SrLa4Sb5 (Immm), 121Sb Mössbauer resonance | r2SCAN+rVV10 | average Mössbauer isomer shift (IS) referenced to InSb: 0.83 mm/s
AgSb3 (R-3m), 121Sb Mössbauer resonance | r2SCAN+rVV10 | average Mössbauer isomer shift (IS) referenced to InSb: -2.26 mm/s
Hf2Ni2InSb (Pm), 121Sb Mössbauer resonance | r2SCAN | average Mössbauer isomer shift (IS) referenced to InSb: 2.82 mm/s
ScVCo2Sb2 (Pmn21), 121Sb Mössbauer spectrum | r2SCAN | average Mössbauer isomer shift (IS) referenced to InSb: 2.78 mm/s
Ni12GeSb3 (P4/mmm), 121Sb Mössbauer resonance | r2SCAN | average Mössbauer isomer shift (IS) referenced to InSb: 3.03 mm/s